Simulation summary

Formula  Space group  Functional  Remark  net magnetic moment per f.u. [μB]
Pd2Zn  I4/mmm  r²SCAN  -  0.00
Al35SiAs36  P-3m1  r²SCAN  -  0.00
VSSe  P-3m1  PBE  another spin order may be lower  0.87
ZnNbF6  P-1  r²SCAN+rVV10  the magnetic order is undecided  0.00
Ta6Au2C3  R-3m  r²SCAN  -  0.00
RuCo  Pm-3m  r²SCAN  another spin order may be lower  3.42
spinel trinickel tetrasulfide  -  PBEsol  -  0.00
NaSn2As3  Cmc2_1  r²SCAN+rVV10  -  0.00
Ba2VAs3  Pnma  r²SCAN  -  0.00
LaSbTe3  P2_1/m  r²SCAN+rVV10  -  0.00
HfTi2C  Cmmm  r²SCAN  -  0.00
SmScF6  Imma  PBE  4f moments left out  0.00
La5Ru4P4O6  I4/mmm  r²SCAN  -  0.00
TmBi2O4Cl  P4/mmm  optB86b-vdW  4f moments left out  0.00
GdZnI5  Cc  r²SCAN+rVV10  the magnetic order is undecided  7.0
Ni2SiO4  Fd-3m  HSE06  -  0.00
Na3AgFe2O6  C2/m  r²SCAN+U  -  0.00
Zr2IrAl3  R-3m  r²SCAN  -  0.00
Hf12Re3Ir49  Fm-3m  r²SCAN  -  0.00
Zn16Ga7BO16N8  Pm  B3LYP  -  0.00
CsAg3S2  P-3m1  r²SCAN  -  0.00
ThSbN  I4_1/amd  r²SCAN  -  0.11
ReMnB2  Amm2  r²SCAN  -  0.00
TaNbRuCo3  R3m  r²SCAN  doubtful; another spin order may be lower  4.97
Sc2SiSe  I4_1/amd  HSEsol  -  0.00
CuAl31As31I  R3m  r²SCANh  -  0.00
C-type GaP3O9  Cc  r²SCAN  -  0.00
MgGa2Te4  P-42m  r²SCAN+rVV10  -  0.00
Ta6CN  P-31c  r²SCAN  -  0.00
CoIr3  P6_3/mmc  r²SCAN  -  3.42
Bi14CrO24  P1  HSE06  -  0.00
cadmium dichloride (CdCl2)  Pnnm  r²SCAN+rVV10  -  0.00